{"formula": "B2 TiRu", "sg": "Pm-3m", "case": "Ru 3d core level, reference: ruthenium, in space group 194", "xc": "r2SCAN", "EB referred to the Fermi level [eV]": 280.05, "XPS chemical shift [eV]": 0.05, "initial-state term of the binding energy shift ΔEB [eV]": -0.28, "final-state contribution to the core-level shift [eV]": 0.34}
{"formula": "Zr9Se2", "sg": "I41/amd", "case": "Zr 3d core level, reference: zirconium, in space group 194", "xc": "r2SCAN", "EB referred to the Fermi level [eV]": 178.70, "XPS chemical shift [eV]": -0.10, "initial-state term of the binding energy shift ΔEB [eV]": -0.08, "final-state contribution to the core-level shift [eV]": -0.01}
{"formula": "Bi1 O7 Ti8", "sg": "Cmmm, orthorhombic", "case": "Ti 2p core level, reference: titanium, in space group 194", "xc": "r2SCAN", "EB referred to the Fermi level [eV]": 454.66, "XPS chemical shift [eV]": 0.86, "initial-state term of the binding energy shift ΔEB [eV]": 0.98, "final-state contribution to the core-level shift [eV]": -0.12}
{"formula": "Ca2 In1 N1", "sg": "Cmcm, orthorhombic", "case": "Ca 2p core level, reference: calcium, in space group 225", "xc": "r2SCAN", "EB referred to the Fermi level [eV]": 344.39, "XPS chemical shift [eV]": -1.81, "initial-state term of the binding energy shift ΔEB [eV]": -2.77, "final-state contribution to the core-level shift [eV]": 0.96}
{"formula": "WRu7", "sg": "P-6m2", "case": "Ru 3d core level, reference: ruthenium, in space group 194", "xc": "r2SCAN", "EB referred to the Fermi level [eV]": 279.80, "XPS chemical shift [eV]": -0.20, "initial-state term of the binding energy shift ΔEB [eV]": -0.25, "final-state contribution to the core-level shift [eV]": 0.05}
{"formula": "Co3 W1", "sg": "P-6m2, hexagonal", "case": "W 4f core level, reference: tungsten, in space group 229", "xc": "r2SCAN", "EB referred to the Fermi level [eV]": 30.66, "XPS chemical shift [eV]": -0.74, "initial-state term of the binding energy shift ΔEB [eV]": -0.61, "final-state contribution to the core-level shift [eV]": -0.13}